Mn3Co2PtCu2 (Fmm2) by PBEsol (remark: doubtful) => average volume per atom 12 Å³/atom
La4O4Se3 (Amm2) by r2SCAN (remark: without LO-TO splitting) => maximum zone-center phonon frequency (no LO-TO splitting) 471 cm⁻¹
orthorhombic SrCuO2, -1% biaxial strain parallel to (010) by LDA (remark: doubtful: a missing or small moment may come from starting with too little spin, or none) => density of states N(E) averaged over approximately E_F ± 0.2 eV 0.173 states/eV per atom
Ba2Ag2Br (R-3m) by r²SCAN+rVV10 => principal EFG component V_zz at the Ba site -1.25 ×10²¹ V/m², η_Q(Ba) 0.00, absolute value of eQV_zz/h at the barium nucleus 7.15 MHz, highest-frequency Ba NQR line 3.58 MHz, principal EFG component V_zz at the Ag site 6.40 ×10²¹ V/m², η_Q(Ag) 0.00
CaCo2B2N (I4/mmm) by r²SCAN with spin–orbit coupling => orbital contribution to the Co magnetic moment with spins oriented along the c axis 0.033 μB, cobalt orbital moment m_orb for S ∥ a 0.048 μB
LaPd2Sn2 (P4/nmm) by r2SCAN => g(E_F) 0.53 per eV per atom
LuCr4Am3O12 (Pm) by HSE06 => calculated minimum vertical gap between the valence and conduction bands 3.12 eV
Y6AgGa2 (Immm) by r2SCAN => imaginary part of the dielectric constant due to interband transitions at 3 eV 7.4, imaginary part of the dielectric constant due to interband transitions at 5 eV 6.4